Computed values

LaNiIn2 (space group Cmcm) by DFT (r2SCAN) => unit-cell volume 363.7 Å³, number of atoms in the cell 16, volume per atom 22.73 Å³